DFT results

At the DFT-PBEsol level, scandium tin carbide (Sc6Sn2C) [#225] shows a lowest optical phonon at the zone centre (negative if imaginary) of 105.0 cm⁻¹, a mean linear thermal expansion coefficient at 300 K of 10.40 10⁻⁶/K, a mean Grüneisen parameter at 300 K of 1.325, a heat capacity at constant pressure at 300 K of 211.95 J/(mol K) and an entropy at 298.15 K of 272.97 J/(mol K).